Computed values

Pb3Zn2Se2Te3 in R3m, on the lattice of Hg3Zn2Se2Te3; r²SCAN; lowest q = 0 optical phonon frequency ν_opt (minus sign if imaginary) -46.24 cm^-1